DFT results

| compound | space group | functional | result |
|---|---|---|---|
| scandium iridium oxide (ScIrO4) | P21/c, No. 14 | SevenNet-0 (machine-learned potential) | unit cell volume (Z = 4) 276.5 Å³ |
| iron nickel silicide (FeNiSi4) | P4/mmm, No. 123 | GGA-PBE | unit-cell volume 78.30 Å³; number of atoms in the cell 6 |
| fluorite-type CrO2 | - | PET-OMat-S (machine-learned potential) | volume of the conventional unit cell (Z = 4) 109.0 Å³ |
| InGeS3 | P-31m, No. 162 | r2SCAN+rVV10 | volume of the unit cell (10 atoms) 225.3 Å³ |